| Formula | Symmetry | Theory | Result |
|---|---|---|---|
| Pd₂Au | Immm | DFT (r2SCAN) | mean Bader charge (Pd) 0.06 e; mean Bader charge (Au) -0.11 e |
| Ta₃Fe₈Ga | P3m1 | DFT (r2SCAN) | mean Bader charge (Ta) 0.93 e; mean Bader charge (Fe) -0.35 e; mean Bader charge (Ga) -0.01 e |
| Ti₅Si₂C₃ MAX phase | - | DFT (r2SCAN) | mean Bader charge (Ti) 1.59 e; mean Bader charge (Si) -1.06 e; mean Bader charge (C) -1.94 e |
| YZr₃Zn₄ | R-3m | DFT (r2SCAN) | mean Bader charge (Y) 1.45 e; mean Bader charge (Zr) 1.06 e; mean Bader charge (Zn) -1.16 e |
| CeFe(PO₄)₂ | P-3 | r2SCAN+U | mean Bader charge (Ce) 2.29 e; mean Bader charge (Fe) 2.08 e; mean Bader charge (P) 3.89 e; mean Bader charge (O) -1.52 e |
| Hf2MnCo6 | Fmmm | DFT (r2SCAN) | mean Bader charge (Hf) 1.56 e; mean Bader charge (Mn) 0.00 e; mean Bader charge (Co) -0.52 e |
| VRh | P4/mmm | DFT (r2SCAN) | mean Bader charge (V) 1.03 e; mean Bader charge (Rh) -1.03 e |
| Cs₄(SH)₂Se | I4/mmm | r2SCAN+rVV10 | mean Bader charge (Cs) 0.78 e; mean Bader charge (H) -0.04 e; mean Bader charge (Se) -1.43 e; mean Bader charge (S) -0.80 e |
| CsCmO3 | Pm-3m | DFT (r2SCAN) | mean Bader charge (Cs) 0.83 e; mean Bader charge (Cm) 2.35 e; mean Bader charge (O) -1.06 e |
| HfNbB₄ | P6/mmm | DFT (r2SCAN) | mean Bader charge (Hf) 1.68 e; mean Bader charge (Nb) 1.42 e; mean Bader charge (B) -0.77 e |
| LaAu₄Ga₂Al | R-3m | DFT (r2SCAN) | mean Bader charge (La) 1.65 e; mean Bader charge (Au) -1.10 e; mean Bader charge (Ga) 0.40 e; mean Bader charge (Al) 1.96 e |
| CsRhH₄ | C2/c | DFT (r2SCAN) | mean Bader charge (Cs) 0.83 e; mean Bader charge (Rh) 0.27 e; mean Bader charge (H) -0.28 e |
| Ba₂CdNpS₅ | Cmc2₁ | r2SCAN+rVV10 | mean Bader charge (Ba) 1.49 e; mean Bader charge (Cd) 0.86 e; mean Bader charge (Np) 2.03 e; mean Bader charge (S) -1.17 e |
| CrFe₂Rh₉ | P4/mmm | DFT (r2SCAN) | mean Bader charge (Cr) 1.04 e; mean Bader charge (Fe) 0.78 e; mean Bader charge (Rh) -0.29 e |
| Ca₂Y₃Pt₄ | P2₁/c | DFT (r2SCAN) | mean Bader charge (Ca) 1.39 e; mean Bader charge (Y) 1.67 e; mean Bader charge (Pt) -1.95 e |
| LaSe₂F | P-1 | DFT (r2SCAN) | mean Bader charge (La) 2.06 e; mean Bader charge (Se) -0.63 e; mean Bader charge (F) -0.81 e |
| CH8N3O3P | P21 | r2SCAN+rVV10 | mean Bader charge (C) 1.84 e; mean Bader charge (H) 0.39 e; mean Bader charge (P) 3.65 e; mean Bader charge (O) -1.52 e; mean Bader charge (N) -1.34 e |
| KPuO₄ | C2/c | r2SCAN+U | mean Bader charge (K) 0.89 e; mean Bader charge (Pu) 2.79 e; mean Bader charge (O) -0.92 e |
| RaAs | P-62m | r2SCAN+rVV10 | mean Bader charge (Ra) 1.33 e; mean Bader charge (As) -1.33 e |
| Rb5CoO2Se | P4/mmm | r2SCAN+rVV10 | mean Bader charge (Rb) 0.77 e; mean Bader charge (Co) 0.31 e; mean Bader charge (O) -1.32 e; mean Bader charge (Se) -1.52 e |
| Ti4NbPd3 | P4/mmm | DFT (r2SCAN) | mean Bader charge (Ti) 1.20 e; mean Bader charge (Nb) -0.61 e; mean Bader charge (Pd) -1.40 e |
| CuAu4Si | P-1 | DFT (r2SCAN) | mean Bader charge (Cu) 0.37 e; mean Bader charge (Au) -0.32 e; mean Bader charge (Si) 0.92 e |
| CsPaCl₆ | F-43m | r2SCAN+rVV10 | mean Bader charge (Cs) 0.89 e; mean Bader charge (Pa) 2.66 e; mean Bader charge (Cl) -0.59 e |
| YTa₂Ru₂ | I4/mmm | DFT (r2SCAN) | mean Bader charge (Y) 1.73 e; mean Bader charge (Ta) 0.91 e; mean Bader charge (Ru) -1.77 e |
| La₄AgGa | P4/mcc | DFT (r2SCAN) | mean Bader charge (La) 0.53 e; mean Bader charge (Ag) -0.93 e; mean Bader charge (Ga) -1.17 e |
| Pd₈PtSb₂ | Immm | DFT (r2SCAN) | mean Bader charge (Pd) -0.13 e; mean Bader charge (Pt) -0.31 e; mean Bader charge (Sb) 0.69 e |
| Th6Mn23-type Lu6Fe23 | Fm-3m | DFT (r2SCAN) | mean Bader charge (Lu) 1.38 e; mean Bader charge (Fe) -0.36 e |
| Au₂Se | Pn-3m | r2SCAN+rVV10 | mean Bader charge (Au) 0.04 e; mean Bader charge (Se) -0.08 e |
| PdZn₃Al₁₂ | P4/mmm | DFT (r2SCAN) | mean Bader charge (Pd) -2.04 e; mean Bader charge (Zn) -0.62 e; mean Bader charge (Al) 0.33 e |
| Ta₂Rh₃Zn | P-3m1 | DFT (r2SCAN) | mean Bader charge (Ta) 1.33 e; mean Bader charge (Rh) -1.00 e; mean Bader charge (Zn) 0.34 e |
| La₂FeB₁₀ | Pbam | DFT (r2SCAN) | mean Bader charge (La) 1.73 e; mean Bader charge (Fe) 0.31 e; mean Bader charge (B) -0.38 e |
| Ca₂ZnSbP | P2₁/m | r2SCAN+rVV10 | mean Bader charge (Ca) 1.45 e; mean Bader charge (Zn) 0.16 e; mean Bader charge (Sb) -1.34 e; mean Bader charge (P) -1.71 e |